Computed values

TlNbOBr4 (C2), neutral O vacancy, O-rich
functional: r2SCAN+rVV10
unrelaxed formation energy: 6.06 eV
change of net moment: 2 μB

MnCoLi2Cl6 (R3)
functional: r2SCAN+U
net moment: 0.20 μB/atom

SrCaNI (P63mc), neutral Ca vacancy, 32-atom cell
functional: HSE06 hybrid DFT
computed widest gap near the Fermi level: 1.442 eV
computed gap between filled and empty levels: 0.391 eV
net spin moment of the cell: 2 μB
largest spin moment on one atom: 0.445 μB

AlCuNiZr (P-6m2)
functional: SevenNet-l3i5 (machine-learned potential)
volume: 15.3 Å³/atom

ordered Ca3As1.5P0.5 (10-1) surface (P2_1/c), terminated by 2 Ca over Ca
functional: r2SCAN+rVV10
outer atoms move out from slab middle (Ca): -0.47 Å

Ga2MgSr (Fm-3m)
functional: MACE-MPA-0 (machine-learned potential)
longitudinal speed of sound in a polycrystal: 3.173 km/s
transverse speed of sound in a polycrystal: 1.402 km/s
elastic Debye temperature: 164.2 K

SnGa2Ir2 (P-3m1)
functional: SG4
computed band gap: 0.00 eV

DyCo2B2 (I4/mmm)
functional: r2SCAN meta-GGA
shear modulus: 116 GPa
Young's modulus: 279 GPa
Poisson ratio: 0.20
density: 8.61 g/cm³
hydrostatic bulk modulus: 151 GPa
universal anisotropy index: 0.38

Sc2SiBSe (P-6m2)
functional: r2SCAN meta-GGA
net moment: 0.00 μB/atom

Sc2Se3 (C2/c), at 300 K
functional: r2SCAN meta-GGA
frequency below which heat is carried (50%): 46 cm-1
frequency below which heat is carried (90%): 124 cm-1

ordered AgBSe1.5S0.5 (C2)
functional: r2SCAN meta-GGA
remark: signs depend on the cell's orientation
ions' part of the Pockels coefficient (r63): -1.01 pm/V
ions' part of the Pockels coefficient (r32): -0.33 pm/V
ions' part of the Pockels coefficient (r43): 0.01 pm/V
ions' part of the Pockels coefficient (r61): 0.68 pm/V
ions' part of the Pockels coefficient (r12): 0.39 pm/V
ions' part of the Pockels coefficient (r52): -0.26 pm/V

rocksalt LaP (Fm-3m)
functional: r2SCAN+rVV10 with HSE06 band edges
p type limit above valence band: -0.52 eV
n type limit below conduction band: -2.75 eV

Al2YbS4 (Cccm), at 600 K
functional: r2SCAN meta-GGA
frequency below which heat is carried in 100 nm grains (50%): 136 cm-1
frequency below which heat is carried in 100 nm grains (90%): 330 cm-1

3R-MoSe2 (R3m), -0.8% uniaxial strain along [0001]
functional: PET-MAD-S 1.6+D3(BJ) (machine-learned potential)
volume: 20.4 Å³/atom

Ga2VTi3N2 (P3m1)
functional: r2SCAN meta-GGA
volume: 12.6 Å³/atom

ordered Ga0.25Al0.75P0.5Sb0.5 (P-4m2), +2% uniaxial strain along [001]
functional: r2SCAN meta-GGA
mean transverse strain: -0.611 %